Computed values

Ta(110)/PdSe2 monolayer contact / r2SCAN+rVV10 (remark: the sheet didn't stay whole) / rigid work of separation: 5.56 J/m2 / interlayer distance: 2.04 Å / contact work function: 4.99 eV / vacuum level change (sheet-covered minus bare surface): 0.309 eV
double perovskite La2O6PtZn, Zn vacancy (VZn), in the growth that favours it most / r2SCAN with HSE06 band edges (remark: further charges may be stable) / formation energy ΔEf with the Fermi level at the center of the bandgap: 0.25 eV
AuMg3Zn (space group Imma, orthorhombic) / r2SCAN / position of the reflectivity dip: 610 nm / dip reflectance: 70 %
BaGaRh2Sn (space group I4mm, tetragonal) / r2SCAN / rigidity modulus: 35.5 GPa / modulus of elasticity: 89.3 GPa / lateral contraction ratio ν: 0.26 / ρ_calc: 7.78 g/cc / bulk modulus: 57.3 GPa / universal elastic anisotropy index: 0.68